Formula & Space group & Method & Remark & Result \\
\hline
1T-platinum diselenide & P$\bar{3}$m1 & HSE06+D3(BJ) & doubtful: it relaxed to a cell whose proportions differ from the given one's by over 8% & cell volume V (Z = 1) 57.21 Å³; volume per atom 19.07 Å³ \\
AuInSb & P4/nmm & PBEsol & - & cell volume V (Z = 2) 147.1 Å³ \\
CsKMgH$_{4}$ & Cmcm & r2SCAN & - & unit cell volume 504.6 Å³; number of atoms in the cell 28 \\
LuCo$_{4}$In & F$\bar{4}$3m & r2SCAN & - & unit cell volume 344.6 Å³; number of atoms in the cell 24 \\
HfRuCoGa & F$\bar{4}$3m & r2SCAN & - & unit-cell volume (16 atoms) 228.1 Å³ \\
Y$_{3}$NbN$_{4}$ & Cmmm & r2SCAN & - & cell volume V (16 atoms) 213.0 Å³ \\
D1a WNi$_{4}$ & - & r2SCAN & - & volume of the unit cell (Z = 2) 113.6 Å³; volume per atom 11.36 Å³ \\
Au4In2SnSb & Pmm2 & HSE06 & - & conventional cell volume 174.2 Å³; number of formula units Z 1 \\